Formula  Symmetry  Functional  Mean interband ε2 from 800 to 2500 nm
Ag7Au5  C2/m  r2SCAN meta-GGA  25
Y3Rh2In4  #174  r2SCAN meta-GGA  29